[LDA] TiCoGa₅ (space group P4/mmm, no. 123): cell volume = 100.8 Å³, number of atoms in the cell = 7
[PET-MAD-S 1.6 (machine-learned potential)] In₂AlGaP₄ (space group Cm, no. 8): cell volume = 366.2 Å³, number of atoms in the cell = 16
[r2SCAN] Sc₄BiSe₃ (space group P2/c, no. 13): cell volume (16 atoms) = 352.3 Å³, volume per atom = 22.02 Å³
[r2SCAN] HfAsH (space group P-6m2): cell volume (Z = 1) = 40.44 Å³
[r2SCAN] BaGa₂O₄ (space group P6₃22, no. 182): cell volume = 222.9 Å³, number of formula units Z = 2
[PBEsol] Co₃NiSi₈ (space group Pm3̄m, no. 221): cell volume = 150.9 Å³, number of formula units Z = 1
[HSE06] La₂Mn₂O₃Se₂ (space group I4/mmm, no. 139): cell volume = 325.1 Å³, number of formula units Z = 2, volume per atom = 18.06 Å³
[rev-vdW-DF2] Sn3CdO4 (space group C2/m): cell volume (Z = 4) = 528.9 Å³
[r2SCAN+rVV10] BaHf₂SnS₆ (space group Pmc2₁, no. 26): cell volume = 475.0 Å³, number of atoms in the cell = 20
[r2SCAN+rVV10] TaI₂Cl₂ (space group Immm, no. 71): cell volume = 602.6 Å³, number of formula units Z = 4
[HSE06] Mg₄Hf₄SbAs₃ (space group Amm2, no. 38): cell volume = 502.0 Å³, number of formula units Z = 2, volume per atom = 20.92 Å³
[MACE-MPA-0 (machine-learned potential)] InAl3As4 (space group Fmmm): cell volume = 633.3 Å³, number of atoms in the cell = 32